Computed values

Al₆Ru [Cmcm], Fe_Ru defect, 1 in 4 by SCAN+rVV10 (remark: doubtful: it includes the strain energy of another functional's geometry) → substitution energy 1.5 eV